Computed values

## Ca3Mg2Cu2Sb4 (P-3m1, No. 164), at 600 kelvin
r2SCAN+rVV10 results
frequency below which phonons contribute 50% of κ_L: 49 cm-1
frequency below which phonons contribute 90% of κ_L: 105 cm-1

## RhGaAl (I4mm)
r2SCAN results
lightness (L*): 71
redness (a*): 1
b* (CIELAB color): -2
C*_ab: 2